La2Pd3InGa4 (P-4m2) | r²SCAN | E_above_hull: 25 meV per atom | cohesive energy (E_coh): 4.20 eV per atom | electronic DOS g(E_F): 0.51 per eV per atom | unrenormalised electronic heat capacity coefficient: 12.1 mJ/(mol K²) | calculated density: 8.05 g/cm3
PtZnAl (Cmcm) | r²SCAN | E_above_hull: 111 meV per atom | cohesive energy (E_coh): 4.27 eV per atom | electronic DOS g(E_F): 0.28 per eV per atom | unrenormalised electronic heat capacity coefficient: 1.98 mJ/(mol K²) | calculated density: 10.69 g/cm3 | spin-orbit-corrected formation energy per atom: -0.668 eV per atom
bixbyite Ni2O3 | r2SCAN+U | E_above_hull: 81 meV per atom | electronic DOS g(E_F): 0.28 per eV per atom | unrenormalised electronic heat capacity coefficient: 3.25 mJ/(mol K²) | calculated density: 5.81 g/cm3; vs experiment: Ni2O3 (phase not stated): density = 4.83 g/cm³
Nd2Ni2Al (Immm) | r²SCAN | E_above_hull: 3 meV per atom | electronic DOS g(E_F): 0.68 per eV per atom | unrenormalised electronic heat capacity coefficient: 8.05 mJ/(mol K²) | calculated density: 7.18 g/cm3